With PBE+D3(BJ), we obtain for a 2D slab of trigonal MoSSe in P-3m1 (4L) a cleavage energy of 0.53 J/m2.

Calculations on a 2D slab of hexagonal PbBr2 (lead bromide) in P6_3mc (3L) with r2SCAN+rVV10 yield a cleavage energy of 0.18 J/m2.

With PBE+D3(BJ), we obtain for a sheet of Mo4S3Te5 in Pm (1 layer) a cleavage energy of 0.69 J/m2.

With PET-MAD-S 1.6+D3(BJ) (machine-learned potential), we obtain for a sheet of TiPt2S2Se4 in Cm (1 layer) a cleavage energy of 0.45 J/m2.

Calculations on a sheet of PtS2 in P-3m1 (1 layer) with CHGNet 0.3.0+D3(BJ) (machine-learned potential) yield a cleavage energy of 0.64 J/m2.

With PET-MAD-S 1.6+D3(BJ) (machine-learned potential), we obtain for a sheet of beta-InSe in P63/mmc (3 layers) a cleavage energy of 0.30 J/m2.

Calculations on a sheet of NbSe2 in P63/mmc (2 layers) with r2SCAN+rVV10 yield a cleavage energy of 0.39 J/m2.

With LDA, we obtain for a 2D slab of rhombohedral graphite (carbon) (3L) a cleavage energy of 0.13 J/m2.

Calculations on a sheet of WSSe in P-3m1 (1 layer) with PET-OMat-S+D3(BJ) (machine-learned potential) yield a cleavage energy of 0.55 J/m2.

Calculations on a 2D slab of monoclinic CuClBr in Cm (layer count 1) with PBE+D3(BJ) yield a cleavage energy of 0.28 J/m2.

Calculations on a 2D slab of monoclinic W2S3Se in Cm (5L) with PBE (remark: doubtful: it includes the strain energy of another functional's geometry) yield a cleavage energy of -0.09 J/m2.

Calculations on a sheet of Mo2S3Se in C2/m (1 layer) with LDA yield a cleavage energy of 0.32 J/m2.